First-principles data

| Formula | Space group | System | Method | Isomer shift δ at the Gd site referred to a source embedded in SmPd3 [mm/s] | Electric quadrupole interaction parameter eQV_zz for gadolinium [mm/s] | EFG tensor eigenvalue Vzz for Gd [×10²¹ V/m²] | η of the EFG at Gd |
|---|---|---|---|---|---|---|---|
| GdIr2Si2 | P4/nmm | 155Gd Mössbauer spectrum | DFT-r2SCAN | 0.54 | 3.33 | 7.57 | 0.00 |
| Gd3CdAlS7 | P6_3 | 155Gd Mössbauer spectrum | DFT-r2SCAN | 0.58 | -4.47 | -10.2 | 0.06 |